Crystal, Space group, Method, Real part of the dielectric function at 633 nm, ε″(633 nm)
Y2MnCo3, P6_3/mmc, DFT-r2SCAN, -4.0, 21